{"compound": "In₃Ru", "space_group": "P4₂/mnm, no. 136", "system": "(1 0 0) surface plane, top layer a half layer of In, then RuIn₂, from the bulk band edges", "method": "r²SCAN", "surface electron affinity χ [eV]": 3.78}
{"compound": "ScYO₂Se", "space_group": "P2₁/m, no. 11", "system": "F substituting for Se", "method": "r²SCAN with HSE06 band edges", "zero-phonon line for hole capture in charge state 0 [eV]": 2.58}
{"compound": "Y₃CSe₂", "space_group": "Immm, no. 71", "method": "r²SCAN", "mean atomic volume [Å^3/atom]": 21.5}
{"compound": "PdAg2", "space_group": "Pnma", "system": "(001) surface, 13.6 Å film", "method": "BEEF-vdW", "near-Fermi-level density of states (DOS, window half-width ≈ 0.2 eV) [states/eV per atom]": 0.332}
{"compound": "Ga₂InPt₉", "space_group": "P4/mmm, no. 123", "method": "r²SCAN", "imaginary part of the interband dielectric function at 3 eV": 15, "imaginary part of the interband dielectric function at 5 eV": 7.3}
{"compound": "RuIr3", "space_group": "Pm-3m", "system": "on the lattice of FeIr3", "method": "HSE03", "near-Fermi-level density of states (DOS, window half-width ≈ 0.2 eV) [states/eV per atom]": 0.693}
{"compound": "PbFCl-type NdSF", "system": "N substituting for S", "method": "DD-RSH-CAM", "remark": "4f levels left out", "(2+/+) CTL above the VBM [eV]": 1.38, "(2+/+) CTL below the CBM [eV]": 1.27, "(+/-) CTL above the VBM [eV]": 1.54, "(+/-) CTL below the CBM [eV]": 1.10}
{"compound": "β-Zr₂N₂S(0001) grown on orthorhombic zinc orthostannate (101) [spinel (111)]", "method": "r²SCAN+rVV10", "work of separation per unit area [J/m^2]": 1.50, "shortest film–substrate distance [Å]": 1.87, "dipole potential step across the interface [eV]": 1.57}